Cd3HgS2Se2 (space group R-3m); DFT (PBEsol); volume per atom: 21.2 Å3/atom
PrHo3S6 (space group No. 11), point defect Mn(Ho), site 2e at 0.16 0.25 0.59; r2SCAN with HSE06 band edges; zero-phonon line (ZPL) for electron capture at q = 0: 1.16 eV
Mn2CuNiSe4 (space group No. 111); PBEsol+DMFT; largest lasting magnetic moment of any d shell in the paramagnetic regime: 3.623 Bohr magnetons; maximum instantaneous local moment of a d shell: 3.802 Bohr magnetons
Mg3V2Al18 (space group No. 227), (1 0 0) slab, top layer 2 Al, then 4 Al (out of MgAl4) and 2 Al; DFT (r2SCAN); vacuum work function: 4.57 eV
Sr2ZnF6 (space group No. 64), conduction-band electrons; HSE06 + SOC; thermopower at 300 K for a doping level of 1e+18 cm⁻³: -430 uV/K; thermopower at 300 K for a doping level of 1e+19 cm⁻³: -237 uV/K; thermopower at 300 K for a doping level of 1e+20 cm⁻³: -82 uV/K; thermopower at 300 K for a doping level of 1e+21 cm⁻³: -19 uV/K
CuCoCrF6 (space group No. 163); r2SCAN+U; n-type DOS effective mass: 11 m₀; effective DOS Nc (T = 300 K): 8.6e+20 per cm³; energy offset of the next same-spin conduction band: 0.00 eV; separation between the spin-up and spin-down conduction band minima: 0.18 eV; hole effective mass mh*: 13 m₀; hole DOS effective mass: 18 m₀
Sr2CuAs2 (space group No. 12); r2SCAN+rVV10; shortest Cu–As bond length: 2.39 Å; shortest Sr–As bond length: 3.16 Å
Nb5S2 (space group No. 15); DFT (r2SCAN); reflectance (λ = 450 nm): 56 %; reflectance (λ = 550 nm): 57 %; reflectance (λ = 633 nm): 58 %; reflectance (λ = 650 nm): 58 %
BaGeSe3 (space group No. 12); r2SCAN+rVV10; bulk modulus K: 31 GPa
W3FeS4 (space group No. 2); hybrid DFT (HSE06); maximum local spin moment: 3.511 Bohr magnetons
Tl3SeF (space group No. 11); r2SCAN+rVV10; n-type DOS effective mass: 0.45 m₀; effective DOS Nc (T = 300 K): 7.5e+18 per cm³; energy separation between the two lowest conduction bands: 0.43 eV; hole effective mass mh*: 0.40 m₀; hole DOS effective mass: 0.42 m₀; 300 K effective density of valence-band states NV: 6.8e+18 per cm³
AuAl (space group No. 129); AM05; average DOS within approximately ±0.4 eV of the Fermi level: 0.276 states/eV per atom